| Compound | Space group | Functional | Result |
|---|---|---|---|
| BeSiAsP | Cc, #9 | r²SCAN | electron mass (at 3° from c) 0.31 m_e; electron mass (along b) 0.40 m_e; electron mass (at 3° from the normal to the bc plane) 0.44 m_e |
| ZrCuSiAs-type LaMnAsO | - | r²SCAN | electron mass (in the ab plane) 2.9 m_e; electron mass (along c) 13 m_e |
| K$_2$Er$_2$NpSe$_6$ | C2/m, #12 | r2SCAN+rVV10 | electron mass (along a) 3.5 m_e; electron mass (along b) 5.0 m_e |
| C$_{10}$H$_{13}$Cl$_3$S$_2$Se | P$\bar{1}$, #2 | r2SCAN+rVV10 | electron mass (at 7° from the normal to the ac plane) 15 m_e; electron mass (at 23° from [10−1]) 41 m_e |
| CsAgCaCl$_4$ | P2$_1$/m, #11 | r2SCAN+rVV10 | electron mass (at 6° from a) 0.51 m_e; electron mass (across that direction) 0.48 m_e |
| Li$_2$BaP$_2$O$_7$ | C2/c, #15 | r²SCAN | electron mass (at 8° from a) 0.51 m_e; electron mass (along b) 0.54 m_e; electron mass (at 8° from the normal to the ab plane) 0.57 m_e |
| Bi2OSe2 | Cmc21 | r2SCAN+rVV10 | electron mass (along a) 0.24 m_e; electron mass (along b) 0.43 m_e; electron mass (along c) 0.51 m_e |
| C8H11N3O3S | P-1 | r2SCAN+rVV10 | electron mass (at 10° from a) 6.5 m_e; electron mass (at 14° from [111]) 9.0 m_e; electron mass (at 23° from [01−1]) 22 m_e |
| mullite-type NdMn$_2$O$_5$ | - | r2SCAN+U | electron mass (along c) 2.1 m_e; electron mass (along a) 25 m_e; electron mass (along b) 43 m_e |
| Ba$_3$U$_2$PuO$_9$ | Cm, #8 | r2SCAN+U | electron mass (at 21° from [10−1]) 1.7 m_e; electron mass (along b) 1.7 m_e; electron mass (at 2° from [101]) 2.5 m_e |
| Tl$_3$F$_4$ | R$\bar{3}$m, #166 | r²SCAN | electron mass (in the ab plane) 1.8 m_e; electron mass (along c) 3.0 m_e |
| C$_6$H$_{10}$N$_6$O$_4$ | P$\bar{1}$, #2 | r2SCAN+rVV10 | electron mass (at 15° from [11−1]) 4.3 m_e; electron mass (at 23° from [111]) 5.2 m_e; electron mass (at 12° from [1−10]) 16 m_e |
| Mg3Hf2ZrN6 | C2/m | r²SCAN | electron mass (along a) 0.36 m_e; electron mass (along b) 0.37 m_e; electron mass (normal to the ab plane) 0.41 m_e |
| Cs4Np3Si4O17 | C2/m | r²SCAN | electron mass (along c) 2.2 m_e; electron mass (normal to the bc plane) 43 m_e |
| PtAgTlH6 | P312 | r²SCAN | electron mass (in the ab plane) 0.34 m_e; electron mass (along c) 0.37 m_e |
| SrCaSn | P2$_1$/m, #11 | r²SCAN | electron mass (along b) 0.11 m_e; electron mass (along a) 0.70 m_e; electron mass (along c) 1.0 m_e |